DFT results

Task: estimate the r2SCAN+rVV10 result for the (0001) surface of PtSnS4 (space group R-3m).
Answer: surface energy 0.16 J/m2

Q: What does DFT-r2SCAN give for Pd2Cu5Ag (space group I4/mmm)?
A: The interband ε2 (0.5 eV) is 9.7, the interband ε2 (0.75 eV) is 6.9, the interband ε2 (1 eV) is 14, the interband ε2 (1.25 eV) is 27, the interband ε2 (1.5 eV) is 21 and the interband ε2 (2 eV) is 14.

Task: estimate the r2SCAN+rVV10 with HSE06 band edges result for SnO2 (110) contacted by Pd2Si (10-10), lattice match 2 (remark: this method failed a lab check: a barrier's change between two metals on one substrate).
Answer: electron barrier -0.272 eV and hole barrier 3.13 eV

Task: estimate the DFT-HSE06 result for tetragonal NbTbBa2O6 (space group I4/m) (remark: 4f levels left out).
Answer: theoretical band gap 4.60 eV

Task: estimate the DFT-PBEsol result for monoclinic Ag3Rb2KO6 (space group C2/m) (C2/m order with 67% unlike pairs).
Answer: energy of formation -0.73 eV/atom

Task: estimate the r2SCAN with spin–orbit coupling result for hole carriers in monoclinic Bi2Te2O7 (space group C2/m).
Answer: Seebeck coefficient at 900 K (doping 1e+18 per cm³) 753 μV/K, Seebeck coefficient at 900 K (doping 1e+19 per cm³) 555 μV/K, Seebeck coefficient at 900 K (doping 1e+20 per cm³) 357 μV/K and Seebeck coefficient at 900 K (doping 1e+21 per cm³) 160 μV/K

Task: estimate the r2SCAN with spin–orbit coupling result for electrons in elpasolite Cs2NaLaCl6 (space group Fm-3m) (remark: The electrons are so heavy that they may hop rather than move in bands, which the calculation assumes).
Answer: Seebeck coefficient at 600 K (doping 1e+20 per cm³) -531 μV/K

Q: What does DFT-r2SCAN give for CoAl2Si2 (space group C2/m)?
A: The field gradient Vzz (Co) is 1.78 ×10²¹ V/m², the field gradient's asymmetry (Co) is 0.03, the quadrupole coupling size (Co) is 18.1 MHz and the highest NQR line (Co) is 3.88 MHz.

Q: What does DFT-r2SCAN give for trigonal Co7Ti5 (space group P-3m1)?
A: The bulk modulus is 163 GPa.

Q: What does r2SCAN+rVV10 shifted to the HSE06 gap give for C12H16N2O4S2 (space group P21)?
A: The onset of direct absorption at 1 per μm is 3.65 eV, the theoretical onset above band gap is 0.04 eV, the onset of direct absorption at 10 per μm is 4.21 eV, the direct absorption at 589 nm is 0.00 per μm and the efficiency of an ideal solar cell 0.5 μm thick by direct absorption is 0.6 %.

Task: estimate the DFT-r2SCAN result for orthorhombic InNi2Sc6 (space group Immm).
Answer: volume 20.5 Å³/atom

Task: estimate the r2SCAN+rVV10 result for monoclinic C12H9FOS2 (space group P21).
Answer: electron density of states mass 6.3 m_e, effective density of conduction states at 300 K 3.9e+20 per cm³, distance to the next conduction band 0.00 eV, hole mass 11 m_e, hole density of states mass 8.5 m_e and effective density of valence states at 300 K 6.2e+20 per cm³